Simulation summary

BHfRh2Ru (space group P4/mmm, #123) was studied in revTPSS, where its cell volume equals 67.98 Å³ and its number of formula units Z equals 1.
Within r²SCAN, Rb3Zn2F8 (space group R-3m) is found to have a unit cell volume (hexagonal axes) of 695.0 Å³ and a number of atoms in the cell of 39.
alpha-PbO2-type tin(IV) oxide (space group Pbcn, #60) was studied in SevenNet-l3i5 (machine-learned potential), where its unit cell volume (Z = 4) equals 148.6 Å³.
TaW5Ti (space group Fmm2) was studied in GGA-PBEsol, where its unit cell volume (Z = 4) equals 445.5 Å³.
Cl8ThTi (space group C2, #5) was studied in r2SCAN+rVV10, where its cell volume (20 atoms) equals 564.2 Å³.
Within r²SCAN, BC2ScZr (space group Cmcm, #63) is found to have a unit-cell volume (20 atoms) of 238.2 Å³.
Cs2GaH4In (space group Amm2, #38) was studied in r²SCAN, where its conventional cell volume (16 atoms) equals 393.0 Å³.
Cu2GaIn (space group P4/mmm, #123) was studied in optPBE-vdW, where its unit-cell volume equals 66.17 Å³, its number of formula units Z equals 1 and its volume per atom equals 16.54 Å³.